Simulation summary

PET-MAD-S 1.6+D3(BJ) (machine-learned potential) gives FrCsKLaI6 (F-43m) (remark: doubtful: the cell and its end members may not have kept one structure) an energy relative to the composition-weighted average of Fr2KLaI6 and Cs2KLaI6 in their Fm-3m forms of 0.442 meV atom⁻¹.